{"compound": "thio-LISICON Li₄GeS₄", "method": "HSE06", "unit cell volume [Å³]": 670.0, "number of formula units Z": 4}
{"compound": "hexagonal V₄N₂PAs", "space_group": "P6̄m2", "method": "TM", "unit cell volume [Å³]": 89.75, "number of atoms in the cell": 8}
{"compound": "tetragonal Li₅PSe", "space_group": "P4/mmm", "method": "SCAN", "unit cell volume (Z = 1) [Å³]": 105.7}
{"compound": "O1-CoO₂", "method": "r2SCAN+U", "unit cell volume [Å³]": 31.44, "number of atoms in the cell": 3, "volume per atom [Å³]": 10.48}